Computed values

With r2SCAN with spin–orbit coupling, we obtain for electrons as charge carriers in Bi₂InS₄F in C2/m a thermoelectric power at 900 K and a carrier density of 1e+18 cm⁻³ of -688 μV/K, a thermoelectric power at 900 K and a carrier density of 1e+19 cm⁻³ of -490 μV/K, a thermoelectric power at 900 K and a carrier density of 1e+20 cm⁻³ of -294 μV/K and a thermoelectric power at 900 K and a carrier density of 1e+21 cm⁻³ of -122 μV/K.
Calculations on electrons as charge carriers in NaSn(C₂O₄)F·H₂O in P-1 with r2SCAN with spin–orbit coupling (remark: The electrons are so heavy that they may hop rather than move in bands, which the calculation assumes) yield a thermoelectric power at 900 K and a carrier density of 1e+18 cm⁻³ of -775 μV/K, a thermoelectric power at 900 K and a carrier density of 1e+19 cm⁻³ of -577 μV/K, a thermoelectric power at 900 K and a carrier density of 1e+20 cm⁻³ of -378 μV/K and a thermoelectric power at 900 K and a carrier density of 1e+21 cm⁻³ of -174 μV/K.
Calculations on electrons as charge carriers in BeCdSi₂As₄ in I-4 with r2SCAN with spin–orbit coupling yield a thermoelectric power at 900 K and a carrier density of 1e+18 cm⁻³ of -695 μV/K, a thermoelectric power at 900 K and a carrier density of 1e+19 cm⁻³ of -498 μV/K, a thermoelectric power at 900 K and a carrier density of 1e+20 cm⁻³ of -306 μV/K and a thermoelectric power at 900 K and a carrier density of 1e+21 cm⁻³ of -144 μV/K.
Calculations on electrons in KZnB3O6 in P-1 with HSE06 with spin–orbit coupling yield a thermoelectric power at 900 K and a carrier density of 1e+18 cm⁻³ of -568 μV/K, a thermoelectric power at 900 K and a carrier density of 1e+19 cm⁻³ of -371 μV/K and a thermoelectric power at 900 K and a carrier density of 1e+20 cm⁻³ of -184 μV/K.
With r2SCAN with spin–orbit coupling, we obtain for electrons in AgCuGa2Se4 in I-4 (remark: The undoped crystal's own electrons and holes change the coefficient by 10 μV/K or more up to 10¹⁸ per cm³ at 900 K, and the second set's often at heavier doping and lower temperature too. Those values hang on the gap, and on giving electrons and holes the same relaxation time. r2SCAN usually makes a gap too narrow. HSE06 gives these bands a gap of 1.28 eV) a thermoelectric power at 900 K and a carrier density of 1e+18 cm⁻³ of -270 μV/K, a thermoelectric power at 900 K and a carrier density of 1e+19 cm⁻³ of -165 μV/K and a thermoelectric power at 900 K and a carrier density of 1e+20 cm⁻³ of -64 μV/K.
Calculations on p-type transport in K₃As (tripotassium arsenide) in P6₃/mmc with r2SCAN with spin–orbit coupling (remark: The undoped crystal's own electrons and holes change the coefficient by 10 μV/K or more up to 10¹⁹ per cm³ at 600 K and up to 10²⁰ at 900 K, and the second set's often at heavier doping and lower temperature too. Those values, of which some even have their sign reversed, hang on the gap, and on giving electrons and holes the same relaxation time. r2SCAN usually makes a gap too narrow. HSE06 gives these bands a gap of 0.71 eV; The holes are so heavy that they may hop rather than move in bands, which the calculation assumes) yield a thermoelectric power at 900 K and a carrier density of 1e+18 cm⁻³ of -236 μV/K, a thermoelectric power at 900 K and a carrier density of 1e+19 cm⁻³ of -228 μV/K, a thermoelectric power at 900 K and a carrier density of 1e+20 cm⁻³ of 296 μV/K and a thermoelectric power at 900 K and a carrier density of 1e+21 cm⁻³ of 276 μV/K.
Calculations on p-type transport in AgC₅O₃NH₄S in C2 with HSE06 with spin–orbit coupling (remark: The holes are so heavy that they may hop rather than move in bands, which the calculation assumes) yield a thermoelectric power at 900 K and a carrier density of 1e+18 cm⁻³ of 806 μV/K, a thermoelectric power at 900 K and a carrier density of 1e+19 cm⁻³ of 607 μV/K, a thermoelectric power at 900 K and a carrier density of 1e+20 cm⁻³ of 409 μV/K and a thermoelectric power at 900 K and a carrier density of 1e+21 cm⁻³ of 210 μV/K.
With r2SCAN with spin–orbit coupling, we obtain for electrons as charge carriers in MgTiIrGa in F-43m (remark: The undoped crystal's own electrons and holes change the coefficient by 10 μV/K or more up to 10¹⁹ per cm³ at 900 K, and the second set's often at heavier doping and lower temperature too. Those values hang on the gap, and on giving electrons and holes the same relaxation time. HSE06 gives these bands a gap of 1.49 eV) a thermoelectric power at 900 K and a carrier density of 1e+18 cm⁻³ of -75 μV/K, a thermoelectric power at 900 K and a carrier density of 1e+19 cm⁻³ of -673 μV/K, a thermoelectric power at 900 K and a carrier density of 1e+20 cm⁻³ of -510 μV/K and a thermoelectric power at 900 K and a carrier density of 1e+21 cm⁻³ of -314 μV/K.
With r2SCAN with spin–orbit coupling, we obtain for electrons in TlZrF5 in P21/c a thermoelectric power at 900 K and a carrier density of 1e+18 cm⁻³ of -738 μV/K, a thermoelectric power at 900 K and a carrier density of 1e+19 cm⁻³ of -540 μV/K, a thermoelectric power at 900 K and a carrier density of 1e+20 cm⁻³ of -342 μV/K and a thermoelectric power at 900 K and a carrier density of 1e+21 cm⁻³ of -151 μV/K.
With r2SCAN with spin–orbit coupling, we obtain for holes in C2H10Ce2F10N2 in C2/c (remark: The holes are so heavy that they may hop rather than move in bands, which the calculation assumes) a thermoelectric power at 900 K and a carrier density of 1e+18 cm⁻³ of 884 μV/K, a thermoelectric power at 900 K and a carrier density of 1e+19 cm⁻³ of 686 μV/K, a thermoelectric power at 900 K and a carrier density of 1e+20 cm⁻³ of 487 μV/K and a thermoelectric power at 900 K and a carrier density of 1e+21 cm⁻³ of 290 μV/K.